First-principles data

formula; symmetry; theory; result
rhombohedral Bi2 In1 La1 O6; R3; MACE-MPA-0+D3(BJ) (machine-learned potential); "Voigt–Reuss–Hill shear modulus 16.73 GPa; Hill-averaged Young's modulus 47.07 GPa; C11 131.0 GPa; C12 110.2 GPa; C13 56.53 GPa; C33 92.34 GPa"
tetragonal Cd4 Mg1 Sr1; P4/mmm; MACE-MPA-0 (machine-learned potential); "Voigt–Reuss–Hill shear modulus 10.18 GPa; Hill-averaged Young's modulus 27.38 GPa; C11 31.79 GPa; C12 25.27 GPa; C13 27.18 GPa; C33 50.64 GPa"
orthorhombic Bi3 Cd2 Li4 Mg2 Sb1; Fmm2; PBEsol; "Voigt–Reuss–Hill shear modulus 20.99 GPa; Hill-averaged Young's modulus 52.78 GPa; maximum phonon frequency at Γ (simulation cell) 302.7 cm^-1; enthalpy of mixing ΔH_mix from the P-4m2 end members Li2MgCdBi2 and Li2MgCdSb2 1.816 meV atom⁻¹; Poisson's ratio νH in the Hill approximation 0.257; speed of sound (longitudinal, polycrystalline) 3.353 km s⁻¹"
Ba2SrMn2O8; R-3m; PBEsol; "Voigt–Reuss–Hill shear modulus 32.76 GPa; Hill-averaged Young's modulus 86.70 GPa; C11 113.5 GPa; C12 58.51 GPa; C13 59.60 GPa; C33 164.2 GPa"